- LuAuCd [P-62m]: r2SCAN formation enthalpy -0.7 eV per atom
- Ti2AlC MAX phase: PET-OMAD-S (machine-learned potential) formation enthalpy -0.8 eV per atom